When CuGaF<sub>4</sub> [R-3m] is calculated with DFT (LDA), the total magnetic moment is 0.08 μB/formula unit. When ScMnCo<sub>4</sub> [F-43m] is calculated with OFR2, the net magnetic moment is 9.39 μB per formula unit. When CaPtSb [Pnma] is calculated with DFT-r2SCAN, the total magnetic moment is 0.00 μB/formula unit. We ran DFT-r2SCAN on Rb2Ni3Te4 [Fmmm] and found that its total magnetic moment is 0.00 μB/formula unit.